Q: What does GGA-PBEsol give for Ba2ErSbO6 (Fm-3m)?
A: The cell volume (Z = 4) is 588.3 Å³.

Q: What does r²SCAN give for LaPbAlHfO6 (F-43m)?
A: The unit cell volume is 493.8 Å³, the number of atoms in the cell is 40 and the volume per atom is 12.34 Å³.

Q: What does GGA-PBEsol give for Ag7Zn3 (C2/m, monoclinic)?
A: The cell volume (Z = 2) is 316.9 Å³.

Task: estimate the GGA-PBEsol result for AgPbAs (P42/mmc, tetragonal).
Answer: unit cell volume (Z = 2) 164.2 Å³ and volume per atom 27.37 Å³

Task: estimate the r²SCAN result for Ag2InGaSe4 (I-4, tetragonal).
Answer: volume of the conventional unit cell 446.6 Å³ and number of formula units Z 2

Task: estimate the GGA-PBE result for ordered Sn0.1Si0.9 (R3m, rhombohedral).
Answer: cell volume V (hexagonal axes) 653.1 Å³, number of atoms in the cell 30 and volume per atom 21.77 Å³

Q: What does r²SCAN+D4 give for YHSe (P-6m2, hexagonal)?
A: The unit cell volume is 49.53 Å³ and the number of atoms in the cell is 3.

Q: What does MACE-MPA-0 (machine-learned potential) give for TaAg2Al3 (P4mm, tetragonal)?
A: The unit cell volume (6 atoms) is 99.24 Å³.

Task: estimate the GGA-PBEsol result for Ga3B3As4P2 (P3m1, trigonal).
Answer: cell volume 205.8 Å³ and number of atoms in the cell 12

Q: What does PET-OMAD-S (machine-learned potential) give for Ti5NbRu6 (Immm, orthorhombic)?
A: The volume of the unit cell (Z = 2) is 344.8 Å³.

Task: estimate the SevenNet-l3i5 (machine-learned potential) result for HfZr2GeO8 (Cmm2, orthorhombic).
Answer: volume of the conventional unit cell (24 atoms) 293.7 Å³

Task: estimate the GGA-PBE result for CeOSe (F-43m, cubic).
Answer: cell volume V 253.4 Å³, number of formula units Z 4 and volume per atom 21.12 Å³

Task: estimate the r²SCAN result for La3RuPd2 (P4/mmm, tetragonal).
Answer: conventional cell volume 143.2 Å³ and number of atoms in the cell 6

Task: estimate the r²SCAN result for Mg3Cu5 (Cmmm, orthorhombic).
Answer: unit cell volume 224.3 Å³ and number of formula units Z 2

Task: estimate the rVV10 result for C2H6Cu (P21/c).
Answer: unit-cell volume 143.9 Å³ and number of formula units Z 2

Q: What does r²SCAN+rVV10 give for NaAl(CN2)2 (Pnma, orthorhombic)?
A: The unit-cell volume is 395.5 Å³ and the number of formula units Z is 4.